Within HSE06 hybrid DFT, Hg2UO4 (Cmmm) is found to have a computed smallest valence-to-conduction band separation at the same k-point of 3.20 eV.
Cs₂GeTe₃ (#12) was studied in HSE06 hybrid DFT, where its computed smallest valence-to-conduction band separation at the same k-point equals 1.40 eV.